Simulation summary

| Crystal | Space group | Method | Result | lab value |
|---|---|---|---|---|
| GaNi₂RuSc₄ | R3̄m | r2SCAN meta-GGA | hull distance 31 meV atom⁻¹; cohesive energy per atom 4.88 eV/atom; N(E_F) 0.50 per eV per atom; γ_bare 9.44 mJ/(mol K²); volumetric mass density 5.84 g/cm3 | - |
| Cr₂ScTe₄ | C2/m | r2SCAN+rVV10 | hull distance 31 meV atom⁻¹; cohesive energy per atom 3.87 eV/atom; N(E_F) 0.36 per eV per atom; γ_bare 5.95 mJ/(mol K²); volumetric mass density 5.96 g/cm3; ΔE_f with SOC -0.761 eV/atom | - |
| NbPd₅Zr₆ | Immm | r2SCAN meta-GGA | hull distance 78 meV atom⁻¹; cohesive energy per atom 5.59 eV/atom; N(E_F) 0.96 per eV per atom; γ_bare 27.2 mJ/(mol K²); volumetric mass density 8.65 g/cm3 | - |
| Cs₂InMgSb₂ | Ibam | r2SCAN+rVV10 | hull distance 59 meV atom⁻¹; cohesive energy per atom 2.53 eV/atom; N(E_F) 0.13 per eV per atom; γ_bare 1.86 mJ/(mol K²); volumetric mass density 4.78 g/cm3; ΔE_f with SOC -0.594 eV/atom | - |
| CaPt₄Sb₂ | P4₂/mnm | r2SCAN meta-GGA | hull distance 130 meV atom⁻¹; cohesive energy per atom 4.84 eV/atom; N(E_F) 0.42 per eV per atom; γ_bare 7.00 mJ/(mol K²); volumetric mass density 12.86 g/cm3; ΔE_f with SOC -0.527 eV/atom | - |
| CaIn₂Sb | I4̄m2 | r2SCAN+rVV10 | hull distance 139 meV atom⁻¹; cohesive energy per atom 3.03 eV/atom; N(E_F) 0.37 per eV per atom; γ_bare 3.48 mJ/(mol K²); volumetric mass density 6.17 g/cm3; ΔE_f with SOC -0.455 eV/atom | - |
| RhAs2 | Pnnm | r2SCAN meta-GGA | hull distance 44 meV atom⁻¹; cohesive energy per atom 4.25 eV/atom; N(E_F) 0.29 per eV per atom; γ_bare 2.04 mJ/(mol K²); volumetric mass density 7.96 g/cm3 | RhAs2 (CoSb2 type, P21/c): density = 8.15 g/cm³ (X-ray density, X-ray diffraction) |
| Cu₃Sb₄V₂ | P6₃/mmc | r2SCAN meta-GGA | hull distance 37 meV atom⁻¹; cohesive energy per atom 3.56 eV/atom; N(E_F) 0.28 per eV per atom; γ_bare 5.94 mJ/(mol K²); volumetric mass density 7.73 g/cm3; ΔE_f with SOC -0.088 eV/atom | - |
| LiMnSe₄U | Imma | r2SCAN+rVV10 | hull distance 48 meV atom⁻¹; cohesive energy per atom 4.35 eV/atom; N(E_F) 0.29 per eV per atom; γ_bare 4.76 mJ/(mol K²); volumetric mass density 5.98 g/cm3; ΔE_f with SOC -1.231 eV/atom | - |
| MgPdYb₄ | F4̄3m | r2SCAN meta-GGA | hull distance 0.0 meV atom⁻¹; cohesive energy per atom 2.70 eV/atom; N(E_F) 1.07 per eV per atom; γ_bare 15.12 mJ/(mol K²); volumetric mass density 7.97 g/cm3; ΔE_f with SOC -0.390 eV/atom | - |
| Rb₂Pt₃CmS₆ | Fmmm | r2SCAN+rVV10 | hull distance 43 meV atom⁻¹; cohesive energy per atom 4.68 eV/atom; N(E_F) 0.17 per eV per atom; γ_bare 0.47 ×10⁻⁴ k_B/K per atom; volumetric mass density 6.70 g/cm3; total magnetic moment 6.02 μB per formula unit | - |
| CuSbZn | F4̄3m | r2SCAN meta-GGA | hull distance 61 meV atom⁻¹; cohesive energy per atom 2.67 eV/atom; N(E_F) 0.25 per eV per atom; γ_bare 1.80 mJ/(mol K²); volumetric mass density 7.51 g/cm3; ΔE_f with SOC -0.029 eV/atom | - |
| Mn2S3 | C2/m | r2SCAN meta-GGA | hull distance 20 meV atom⁻¹; cohesive energy per atom 3.96 eV/atom; N(E_F) 0.26 per eV per atom; γ_bare 3.10 mJ/(mol K²); volumetric mass density 3.68 g/cm3 | - |
| SrCu3Pd4O12 | Im-3 | r2SCAN meta-GGA | hull distance 7 meV atom⁻¹; cohesive energy per atom 4.06 eV/atom; N(E_F) 0.38 per eV per atom; γ_bare 17.6 mJ/(mol K²); volumetric mass density 7.05 g/cm3 | - |
| LuNiSi₂ | Cmcm | r2SCAN meta-GGA | hull distance 0.0 meV atom⁻¹; cohesive energy per atom 5.39 eV/atom; N(E_F) 0.31 per eV per atom; γ_bare 2.96 mJ/(mol K²); volumetric mass density 7.81 g/cm3 | - |
| AuTh₂ | I4/mcm | r2SCAN meta-GGA | hull distance 0.0 meV atom⁻¹; cohesive energy per atom 5.56 eV/atom; N(E_F) 1.14 per eV per atom; γ_bare 8.10 mJ/(mol K²); volumetric mass density 13.08 g/cm3; ΔE_f with SOC -0.492 eV/atom | - |